Calculated properties

formula & symmetry & functional & result \\
\hline
CsCuCoS2 & I-4m2 & r²SCAN+rVV10 & cell volume 214.5 Å³; number of atoms in the cell 10; volume per atom 21.45 Å³ \\
V₃Al & Pm3̄n, No. 223 & PBEsol & unit cell volume (8 atoms) 107.3 Å³ \\
PbCuSe₂ & P4/mmm, No. 123 & PBEsol & conventional cell volume 89.45 Å³; number of atoms in the cell 4 \\
Ga₂B₂N₃P & P3m1, No. 156 & r²SCAN+D3(BJ) & unit cell volume 93.29 Å³; number of formula units Z 1; volume per atom 11.66 Å³ \\